Simulation summary

| formula | case | theory | remark | highest stable charge state [e] |
|---|---|---|---|---|
| alpha-aluminum oxide | oxygen divacancy | HSE06 hybrid DFT | shallow levels aren't counted | 4 |
| ferroelectric orthorhombic hafnia | vacancy on the hafnium sublattice next to a fluorine dopant on an oxygen site | HSE06 hybrid DFT | F_O–v_Hf(+1) can rearrange into a lower defect; the host may rearrange around F_O–v_Hf(+1); F_O–v_Hf can rearrange into a lower defect; shallow levels aren't counted | 1 |